| compound | space group | method | remark | result |
|---|---|---|---|---|
| Sr₂CaSnN | P4/mmm | r²SCAN+rVV10 | - | unit cell volume 133.0 Å³; number of atoms in the cell 5; volume per atom 26.60 Å³ |
| Ag₂ZnSiTe₄ | I4̄ | r²SCAN | - | unit cell volume (Z = 2) 478.1 Å³ |
| YC7 | C2/m | r²SCAN+D4 | - | unit cell volume 325.4 Å³; number of formula units Z 4 |
| Co₂RuSi₆ | Immm | DFT-LDA | - | unit cell volume (Z = 2) 235.7 Å³ |
| AgAl₆ | C2/m | MACE-MPA-0 (machine-learned potential) | - | unit cell volume (Z = 2) 232.4 Å³ |
| Ta₂V₃Mn | R3̄m | r²SCAN+rVV10 | - | unit cell volume (hexagonal axes) 257.6 Å³; number of atoms in the cell 18; volume per atom 14.31 Å³ |
| YPd₂Sn₂ | I4/mmm | r²SCAN | - | unit cell volume (10 atoms) 219.8 Å³ |
| gallium selenide | I4/mmm | PET-OMat-S (machine-learned potential) | - | unit cell volume (Z = 4) 169.0 Å³; volume per atom 21.12 Å³ |
| CsPd₄Bi₁₂ | Im3̄ | r²SCAN+rVV10 | - | unit cell volume 977.8 Å³; number of formula units Z 2 |
| EuReMnB₆ | Imm2 | GGA-PBE | - | unit cell volume (18 atoms) 175.1 Å³ |
| MnNiCo₆ | P4/mmm | MEAM (force field) | - | unit cell volume 88.65 Å³; number of formula units Z 1; volume per atom 11.08 Å³ |
| Ag₅BiSeS₃ | P2₁ | r²SCAN+rVV10 | - | unit cell volume 419.6 Å³; number of atoms in the cell 20 |
| K₄H₂S | R3̄m | r²SCAN+rVV10 | - | unit cell volume (hexagonal axes, Z = 3) 591.8 Å³; volume per atom 28.18 Å³ |
| Cs₃RbSr₄Sb₄ | I4mm | PET-OMAD-S (machine-learned potential) | - | unit cell volume 1096 Å³; number of formula units Z 2 |
| Ca₂Fe₂OS₂F₂ | I4/mmm | PET-OMat-S (machine-learned potential) | - | unit cell volume (Z = 2) 282.8 Å³ |
| holmium phosphide | Fm3̄m | SevenNet-l3i5 (machine-learned potential) | not the ground state | unit cell volume (Z = 4) 179.4 Å³ |